ScNiSi₃ (No. 65) | r²SCAN | cell volume (Z = 4) 301.6 Å³
In₂PAs (No. 156) | LDA | cell volume 104.9 Å³ | number of formula units Z 1